Calculated properties

At the optB88-vdW level, tetragonal ZnSnSb2 (zinc tin antimonide) (space group I-42d) shows a cell volume of 522.4 Å³ and a number of atoms in the cell of 16.
At the r2SCAN+U level, trigonal AgCuRh2O4 (space group P-3m1) shows a cell volume of 94.24 Å³, a number of formula units Z of 1 and a volume per atom of 11.78 Å³.
At the rev-vdW-DF2 level, tetragonal ZnSnS2 (space group P4mm) shows a cell volume (Z = 1) of 89.79 Å³ and a volume per atom of 22.45 Å³.
According to Tersoff (force field), rhombohedral Ge2Si3 (space group R3m) has a cell volume (hexagonal axes) of 630.5 Å³, a number of formula units Z of 6 and a volume per atom of 21.02 Å³.
According to DFT (PBEsol), CdHg2Mg2Te5 (space group R3m) has a cell volume (hexagonal axes, 30 atoms) of 1020 Å³.
At the r2SCAN meta-GGA level, Ge3Si5C8 (space group P3m1) shows a cell volume (16 atoms) of 174.6 Å³ and a volume per atom of 10.92 Å³.
According to DFT (PBEsol), rhombohedral TbOF (space group R-3m) has a cell volume (hexagonal axes) of 238.9 Å³ and a number of atoms in the cell of 18.
At the SevenNet-0 (machine-learned potential) level, CrSb2 (space group Pnnm) (remark: not the ground state) shows a cell volume of 137.0 Å³ and a number of formula units Z of 2.
According to r2SCAN meta-GGA, CrAsS (space group P21/c) has a cell volume of 214.8 Å³, a number of atoms in the cell of 12 and a volume per atom of 17.90 Å³.
At the r2SCAN+rVV10 level, C2N2O (space group Cmce) shows a cell volume (40 atoms) of 666.1 Å³.
At the GAM level, rhombohedral TiGaBr6 (space group R-3) shows a cell volume (hexagonal axes, Z = 3) of 717.3 Å³ and a volume per atom of 29.89 Å³.
At the r2SCAN meta-GGA level, SrCdGeS4 (space group Ama2) shows a cell volume (28 atoms) of 695.0 Å³.
At the r2SCAN meta-GGA level, Ni21Cd5In9Sb7 (space group P-6) shows a cell volume (Z = 1) of 714.4 Å³.
At the DFT (PBE) level, LiGaO2 (space group P63/mmc) shows a cell volume of 89.14 Å³ and a number of atoms in the cell of 8.
According to PBEsol+D3, rhombohedral BiSbTe3 (space group R3m) has a cell volume (hexagonal axes, 15 atoms) of 482.7 Å³ and a volume per atom of 32.18 Å³.
According to r2SCAN meta-GGA, BaPtH4 (space group C2/c) has a cell volume of 340.8 Å³ and a number of formula units Z of 4.